* Y₄Fe₃Al₁₆ (P4/mmm, no. 123): DFT (r2SCAN) atomic volume 17.8 Å^3/atom
* dichloroquinacridone (P-1, no. 2): r²SCAN+rVV10 H–N nearest-neighbor distance 1.02 Å, C–H nearest-neighbor distance 1.08 Å, C–O nearest-neighbor distance 1.25 Å, C–N nearest-neighbor distance 1.36 Å, nearest-neighbour C–C distance 1.37 Å, C–Cl nearest-neighbor distance 1.73 Å
* CuPtTeO₆ (C2/c, no. 15), T/K = 300: DFT (r2SCAN) a-axis lattice thermal conductivity 12 W/(m·K), lattice thermal conductivity κ_l in the b direction 14 W/(m·K), c-axis lattice thermal conductivity 5.1 W/(m·K)
* NaSbH₂Cl₈ (C2/m, no. 12): r²SCAN+rVV10 H–Cl nearest-neighbor distance 1.30 Å, Sb–Cl nearest-neighbor distance 2.37 Å, Na–Cl nearest-neighbor distance 2.76 Å
* Nd₄Si₂O₇Se₃ (I4₁/amd, no. 141), T/K = 300: DFT (r2SCAN) frequency ω at which the normalized cumulative κ_L of 100 nm grains reaches 50% 52 cm^-1, frequency ω at which the normalized cumulative κ_L of 100 nm grains reaches 90% 174 cm^-1
* Tl2GeSe3 (P-1), Ge on Se's site, site 2i at 0.48 0.6 0.74, in the growth that favours it most: r²SCAN+rVV10 with HSE06 band edges (remark: further charges may be stable) E_form (E_F at midgap) 2.11 eV
* chalcopyrite copper gallium diselenide, Se 3d XPS peak, reference: 2H-NbSe2, in space group 194: DFT (r2SCAN) VBM-referenced binding energy (BE) 54.54 eV, XPS chemical shift 1.44 eV, initial-state core-level shift 0.88 eV, final-state screening contribution to the chemical shift 0.55 eV
* ZrTiSnSe₆ (P3m1, no. 156): DFT (LDA) atomic volume 22.9 Å^3/atom
* Ba₃Sc₄O₉ (R-3m, no. 166): r²SCAN + SOC spin splitting of the valence band 0.00 meV, valence-band spin-splitting constant 0.00 eV Å, spin splitting Δ_CB 0.00 meV, conduction band spin splitting parameter α_c 0.00 eV Å
* Y2Rh2In3 (C2/m): DFT (r2SCAN) L* value 73, a* (CIELAB colour) 1, colour coordinate b* -4, CIELAB chroma C* 4
* Ba₃Sr₃Sb₂N₂ (P6₃/mmc, no. 194), mobile holes (h⁺): HSE06 + SOC Seebeck coefficient S at T = 300 K and doping concentration 1e+18 cm⁻³ 346 uV/K, Seebeck coefficient S at T = 300 K and doping concentration 1e+19 cm⁻³ 174 uV/K, Seebeck coefficient S at T = 300 K and doping concentration 1e+20 cm⁻³ 70 uV/K
* Pd3Se8 (R-3): DFT (r2SCAN) single-crystal elastic constant C15 0.6 GPa